Cmcm HfTe5(010) on P3121 Te(10-10) was studied in r²SCAN+rVV10 with HSE06 band edges (remark: this method failed a lab check: a barrier's change between two metals on one substrate), where its Schottky barrier to the conduction band equals 0.23 eV and its Schottky barrier to the valence band equals 0.18 eV.

Ge(001) covered by HfGe was studied in r²SCAN with HSE06 band edges, where its Schottky barrier to the conduction band equals 0.32 eV and its Schottky barrier to the valence band equals 0.33 eV.

Within r²SCAN with HSE06 band edges, AlN(000-1) covered by WRh3 (remark: this method failed its lab check) is found to have a Schottky barrier to the conduction band of 2.53 eV and a Schottky barrier to the valence band of 3.08 eV.

Within r²SCAN with HSE06 band edges, SiGe(110) covered by Nb3Ir (remark: this method failed its lab check) is found to have a Schottky barrier to the conduction band of 0.52 eV and a Schottky barrier to the valence band of 0.52 eV.

YCu5 on Ge(111) was studied in r²SCAN with HSE06 band edges (remark: this method failed its lab check), where its Schottky barrier to the conduction band equals 0.51 eV and its Schottky barrier to the valence band equals 0.15 eV.

cubic TiPtSn(110) with a cubic CoSi(110) overlayer was studied in r²SCAN+rVV10 with HSE06 band edges (remark: this method failed a lab check: a barrier's change between two metals on one substrate), where its Schottky barrier to the conduction band equals 0.46 eV and its Schottky barrier to the valence band equals 0.74 eV.

Within r²SCAN+rVV10 with HSE06 band edges, the Ru(0001)/antifluorite-structured Na2O(111) interface is found to have a Schottky barrier to the conduction band of 2.56 eV.

tetragonal Cu2ZnGeSe4(001) with a cubic Fe(100) overlayer was studied in r²SCAN+rVV10 with HSE06 band edges (remark: this method failed a lab check: a barrier's change between two metals on one substrate), where its Schottky barrier to the conduction band equals 0.361 eV and its Schottky barrier to the valence band equals 0.435 eV.

ferroelectric orthorhombic HfO2(100) with an orthorhombic IrGe(001) overlayer was studied in r²SCAN+rVV10 with HSE06 band edges (remark: this method failed a lab check: a barrier's change between two metals on one substrate), where its Schottky barrier to the conduction band equals 1.85 eV and its Schottky barrier to the valence band equals 4.19 eV.

cubic GaP(110) with a cubic HfW2(110) overlayer was studied in r²SCAN+rVV10 with HSE06 band edges (remark: this method failed a lab check: a barrier's change between two metals on one substrate), where its Schottky barrier to the conduction band equals 1.56 eV and its Schottky barrier to the valence band equals 0.65 eV.

Y3Ge5(0001)/Ge(111) contact with Sb dopant atoms on interfacial Ge sites (incorporated dose: 1.2x10^14 at/cm2) was studied in r2SCAN meta-GGA (remark: the Fermi level reaches a band edge; an idealized interface; this method failed its lab check), where its barrier height for electrons (ΦB,n) equals -0.08 eV and its hole Schottky barrier height equals 0.44 eV.

Pm-3m ScPt3(110) on P61 In2Se3(10-10) was studied in r²SCAN+rVV10 with HSE06 band edges (remark: this method failed a lab check: a barrier's change between two metals on one substrate), where its Schottky barrier to the conduction band equals 0.389 eV and its Schottky barrier to the valence band equals 1.48 eV.